DFT results

According to r2SCAN meta-GGA, Y7In3C2 in Cmmm has a mean absorption cross section per unit volume of a small sphere in water at wavelengths from 700 to 1350 nm of 4.1 μm² per μm³ and a mean absorption cross section per unit volume of a small sphere in water at wavelengths from 400 to 700 nm of 13.7 μm² per μm³.

According to r2SCAN meta-GGA, Sc2TcAu in Fm-3m (wavelength: 633, thickness: 10) has a mean absorption cross section per unit volume of a small sphere in water at wavelengths from 700 to 1350 nm of 5.7 μm² per μm³ and an imaginary part of the interband dielectric function averaged over 800–2500 nm of 56.0.

At the r2SCAN meta-GGA level, AuGa8 in R-3m shows a mean absorption cross section per unit volume of a small sphere in water at wavelengths from 700 to 1350 nm of 0.8 μm² per μm³ and a mean absorption cross section per unit volume of a small sphere in water at wavelengths from 400 to 700 nm of 3.3 μm² per μm³.

According to r2SCAN meta-GGA, Pd5ZnSe in P4/mmm has a mean absorption cross section per unit volume of a small sphere in water at wavelengths from 700 to 1350 nm of 2.8 μm² per μm³ and a mean absorption cross section per unit volume of a small sphere in water at wavelengths from 400 to 700 nm of 15.9 μm² per μm³.

At the r2SCAN meta-GGA level, CaLu3Pd4 in Im-3m shows a mean absorption cross section per unit volume of a small sphere in water at wavelengths from 700 to 1350 nm of 4.5 μm² per μm³ and a mean absorption cross section per unit volume of a small sphere in water at wavelengths from 400 to 700 nm of 40.0 μm² per μm³.

At the r2SCAN meta-GGA level, BaRhIn2 in Cmcm shows a mean absorption cross section per unit volume of a small sphere in water at wavelengths from 700 to 1350 nm of 6.7 μm² per μm³ and a mean absorption cross section per unit volume of a small sphere in water at wavelengths from 400 to 700 nm of 22.1 μm² per μm³.

At the r2SCAN meta-GGA level, LiPtSn in F-43m shows a mean absorption cross section per unit volume of a small sphere in water at wavelengths from 700 to 1350 nm of 2.6 μm² per μm³ and a mean absorption cross section per unit volume of a small sphere in water at wavelengths from 400 to 700 nm of 35.5 μm² per μm³.

According to r2SCAN meta-GGA, AuSb8Te in R-3m has a mean absorption cross section per unit volume of a small sphere in water at wavelengths from 700 to 1350 nm of 1.1 μm² per μm³ and a mean absorption cross section per unit volume of a small sphere in water at wavelengths from 400 to 700 nm of 4.2 μm² per μm³.